formula; space group; case; functional; remark; result; lab value
InAlCr2O6; R3; at 600 K; r2SCAN+U; -; "lattice thermal conductivity along the a axis 6.8 W/mK; lattice thermal conductivity along the b axis 6.8 W/mK; κL along c 6.9 W/mK"; -
β-boron oxide; -; hole carriers; r2SCAN + spin-orbit coupling; -; "peak τ-scaled power factor σS²/τ at 300 K 26 ×10¹⁰ W/(m K² s); peak τ-scaled power factor σS²/τ at 600 K 48 ×10¹⁰ W/(m K² s); peak τ-scaled power factor σS²/τ at 900 K 55 ×10¹⁰ W/(m K² s)"; -
LiLa2RuO6; P21/c; -; r2SCAN, with HSE06's ε∞; -; static dielectric constant 25.0; -
Hg2CdZnS4; I-42m, #121; -; G0W0 from r2SCAN; -; computed Eg,dir − Eg (G0W0, no excitonic effects) 0.00 eV; -
TaV2C2; R-3m, #166; -; PET-OMAD-S (machine-learned potential); -; lowest q = 0 optical phonon frequency ν_opt (minus sign if imaginary) 151.2 cm⁻¹; -
C8H24F6N2Tc; R-3, #148; -; r2SCAN+rVV10 shifted to the HSE06 gap; -; "photon energy at which the direct absorption coefficient reaches 1 μm⁻¹ 7.42 eV; computed E_onset − Eg 2.87 eV; photon energy at which the direct absorption coefficient reaches 10 μm⁻¹ 7.57 eV; α_direct at λ = 589 nm 0.00 per μm; η_max of an ideal 0.5 μm thick solar cell (direct transitions only) 0.0 %"; -
Sc4BCl5; C2/m; -; r²SCAN; -; "Sc–B nearest-neighbor distance 2.28 angstrom; Sc–Cl nearest-neighbor distance 2.55 angstrom"; -
Ba3InSn2O9; P-3m1; -; r²SCAN; -; enthalpy of formation -2.32 eV/atom; -
Zn6S3Se2Te; R3m, #160; -; r²SCAN; without LO-TO splitting; highest phonon wavenumber at q = 0 (without LO–TO splitting) 335 cm⁻¹; -
LiVF6; C2/m, #12; -; PBEsol; -; static dielectric constant 8.0; -
B2 calcium oxide; -; hole carriers; HSE06 + spin-orbit coupling; -; "peak τ-scaled power factor σS²/τ at 300 K 19 ×10¹⁰ W/(m K² s); peak τ-scaled power factor σS²/τ at 600 K 55 ×10¹⁰ W/(m K² s); peak τ-scaled power factor σS²/τ at 900 K 100 ×10¹⁰ W/(m K² s)"; -
SrZn(SO4)2; R-3, #148; -; r²SCAN; -; "electron effective mass in the ab plane 0.52 m_e; me* along c 0.56 m_e"; -
ZnCd3SeTe3; Amm2; -; PET-MAD-S 1.6 (machine-learned potential); -; incompressibility 42 GPa; -
a-Al0.47Hf0.36W0.17O1.935; -; -; r2SCAN+rVV10; a learned potential made the glass; "specific heat capacity in the harmonic approximation at 100 K 0.141 J/(g K); specific heat capacity in the harmonic approximation at 150 K 0.218 J/(g K); specific heat capacity in the harmonic approximation at 200 K 0.281 J/(g K); specific heat capacity in the harmonic approximation at 250 K 0.331 J/(g K); specific heat capacity in the harmonic approximation at 300 K 0.369 J/(g K); specific heat capacity in the harmonic approximation at 400 K 0.422 J/(g K)"; -
niter (potassium nitrate); -; -; r2SCAN+rVV10; -; "crystallographic density Dx 2.26 g/cc; formation energy ΔEcp relative to the most competing phases 7 meV per atom; E_coh per atom 3.96 eV/atom"; density 2.08 g/cm³, cohesive energy 3.7396 eV per atom (298 K)
Ca3Ga2P4; C2/c, #15; -; HSE06 + spin-orbit coupling; -; intrinsic Seebeck coefficient at 900 K 416 uV/K; -
Ba2AgSb; Fm-3m; Se on Sb's site; HSE06; -; "donor level (+/0) above Ev 0.48 eV; donor level (+/0) below Ec 0.00 eV"; -
HfCuP2; P4/nmm, #129; -; r²SCAN; -; "abs. cross section per particle volume (small sphere in water, 400–700 nm) 13 μm²/μm³; abs. cross section per particle volume (small sphere in water, 700–1350 nm) 4.9 μm²/μm³"; -
EuPd3B; Pm-3m; -; EV93; -; computed electronic band gap 0.00 eV; -
In6IrO12; R-3, #148; O vacancy migration, ion charge: -2, path: the easiest; HSE06 on a learned potential's paths; -; migration energy 1.02 eV; -
SrYAuS3; Cmcm, #63; -; HSE06; -; "computed direct band gap 2.57 eV; computed fundamental gap including spin–orbit effects 2.53 eV; computed direct band gap with SOC 2.53 eV"; -
manganese(II) iodide (MnI2); P-3m1, #164; -; r2SCAN+U+rVV10; -; mean atomic volume 33.9 A^3/atom; -
a-As0.25Sb0.32Te0.43; -; -; r2SCAN with HSE06's shift; a learned potential made the glass; n at 1550 nm 5.145; -
Au2Zn8Sn; C2/m; -; r²SCAN; -; N(EF) including spin-orbit coupling 0.34 per eV per atom; -